Ir2CrGe (I4/mmm) by r²SCAN => mean interband ε2 from 800 to 2500 nm 24
La2Ni4P3 (I-4m2) by r²SCAN => mean interband ε2 from 800 to 2500 nm 27
Pt9ZnSb2 (P4/mmm) by r²SCAN => mean interband ε2 from 800 to 2500 nm 24
Sr2Sn2AsP (P4mm) by r2SCAN+rVV10 => mean interband ε2 from 800 to 2500 nm 4.8
EuZrS3 (Pnma) by r²SCAN => mean interband ε2 from 800 to 2500 nm 4.0
LiZrP (I4/mmm) by r²SCAN => mean interband ε2 from 800 to 2500 nm 21
Fe3Pt2 (P4/mmm) by r²SCAN => mean interband ε2 from 800 to 2500 nm 26
CuAu5In2 (Pbam) by r²SCAN => mean interband ε2 from 800 to 2500 nm 36
Pd8In2Sn (Immm) by r²SCAN => mean interband ε2 from 800 to 2500 nm 27
LaRuRhP2 (I-4m2) by r²SCAN => mean interband ε2 from 800 to 2500 nm 22
Ti5NbRu6 (Immm) by r²SCAN => mean interband ε2 from 800 to 2500 nm 24
Sr2MgIr4Sb3 (P-4m2) by r²SCAN => mean interband ε2 from 800 to 2500 nm 29